Computed values

| Compound | Space group | Functional | Calculated bandgap [eV] |
|---|---|---|---|
| BaC₄O₄ (barium squarate) | I4/mcm, No. 140 | PBE0 | 4.94 |
| Ca₂BN₂(N₃) | R3̄m, No. 166 | HSE06 | 3.92 |